MgTi₀.₈₇₅Ge₀.₁₂₅O₃ (space group R3̄), disordered solid solution / HSE06 / calculated Eg^SOC 5.27 eV
radium niobium fluoride (Ra₂NbF₈) (space group Cm) / r2SCAN / hull distance 15 meV/atom / cohesive energy (E_coh) 5.24 eV/atom / calculated density 6.36 g/cm³ / SOC-corrected formation energy -3.744 eV/atom